Computed values

orthorhombic RbI$_{3}$ (rubidium triiodide) (Pnma) / r2SCAN+rVV10 / net magnetic moment μ 0.0 μ_B/atom